Computed values

Ca2SiO4 (P21/m, #11) was studied in r²SCAN, where its ΔEf equals -3.25 eV/atom. In experiments on Ca2SiO4 (orthorhombic), the formation enthalpy is -2318 kJ/mol, or -3.432 eV/atom.

Within r²SCAN, SrEu2UO6 (P21/c) is found to have an absolute local spin moment on Eu including SOC of 6.34 μ_B, an absolute local spin moment on U including SOC of 0.76 μ_B and a total ms (with SOC) of 13.90 μB per formula unit.